Calculated properties

crystal	symmetry	theory	remark	result
Y10Os2Br15	P-1	r²SCAN+rVV10	-	volume magnetization μ0M 0.014 T; spin polarization at the Fermi level -6 %
Na4Pu3MoN8	Cm	r2SCAN meta-GGA	-	volume magnetization μ0M 0.52 T
Gd3NiGa5	P-62m	r2SCAN meta-GGA	-	volume magnetization μ0M 0.47 T; spin polarization at the Fermi level 5 %
C10H8N4O14SYb2	C2/c	r²SCAN+rVV10	-	volume magnetization μ0M 0.056 T
Sc12Ir3Br16	P-1	r²SCAN+rVV10	-	volume magnetization μ0M 0.014 T; spin polarization at the Fermi level -97 %
CsMnSn2Cl8	P-1	r²SCAN+U+rVV10	-	volume magnetization μ0M 0.13 T
InTiSn2Cl8	P-1	r²SCAN+U+rVV10	-	volume magnetization μ0M 0.034 T
Cs3Bi2	C2/c	r²SCAN+rVV10	-	volume magnetization μ0M 0.046 T; spin polarization at the Fermi level -99 %
ScFe3Rh4	P4/mmm	r2SCAN meta-GGA	-	volume magnetization μ0M 1.38 T; spin polarization at the Fermi level -71 %
cubic perovskite BaNpO3	-	r2SCAN meta-GGA	the magnetic order is undecided	volume magnetization μ0M 0.00 T